Calculated properties

Y4Hf3 [I4/mmm] / r2SCAN meta-GGA / conventional cell volume (14 atoms): 389.6 Å³
YNb2Al4 [I4/mmm] / r2SCAN meta-GGA / unit cell volume: 259.4 Å³ / number of formula units Z: 2 / volume per atom: 18.53 Å³
trigonal ordered ZrVS0.5Se3.5 [P3m1] / rev-vdW-DF2 / unit cell volume (12 atoms): 266.7 Å³
cubic ZrSe2 [Fm-3m] / r2SCAN meta-GGA / unit cell volume: 285.5 Å³ / number of atoms in the cell: 12 / volume per atom: 23.79 Å³
orthorhombic Al4IrRh5CsTe2 [Pmmm] / r2SCAN meta-GGA / unit-cell volume (13 atoms): 246.7 Å³
monoclinic CuKTe2 [P21/c] / r2SCAN meta-GGA / cell volume: 530.1 Å³ / number of atoms in the cell: 16
tetragonal InLiHf2 [P4/mmm] / HSE06 hybrid DFT / cell volume V (4 atoms): 79.11 Å³
rhombohedral C3H12AlN [R3m] / rVV10 / unit cell volume (hexagonal axes, Z = 3): 458.9 Å³